First-principles data

B46C13 (P1) by HSE06 => calculated band-gap energy 3.90 eV